crystal & space group & functional & ⟨ε$_2$^inter⟩ (800–2500 nm) \\
\hline
TiRhSi & P2$_1$/m, monoclinic & r2SCAN meta-GGA & 32 \\
SrGe & Pnma & r2SCAN meta-GGA & 7.7 \\
Sc$_2$Pt$_2$InGa$_3$ & Cm, monoclinic & r2SCAN meta-GGA & 28 \\
Hf6ZrTi2 & P6/mmm & r2SCAN meta-GGA & 41 \\